Simulation summary

Formula  Symmetry  Case  Method  Remark  Result
LaMgIr2Ge2  P-3m1  -  r²SCAN  metallic, and in good metals electrons carry most of the heat  electronic thermal conductivity LσT at room temperature (Wiedemann–Franz) 25 W/(m·K); Pugh ratio (K/G) 5.64; compressional wave velocity 3.92 km/s; transverse sound velocity 1.49 km/s; mean sound velocity v_m 1.69 km/s; Debye temperature (Θ_D) 188 K; lower limit of lattice thermal conductivity 0.54 W/(m·K)
Fe1 Se4 Ta1  Pmn21  -  r2SCAN+rVV10  -  shortest Fe–Se bond length 2.42 Å; shortest Ta–Se bond length 2.46 Å
Fe2 Ni6 W1  C2/m  -  r²SCAN  -  formation energy 0.04 eV/atom
Ge2 Ni1 Y1 (111) surface  Cmcm  NM calculation  r²SCAN  -  workfunction 4.20 eV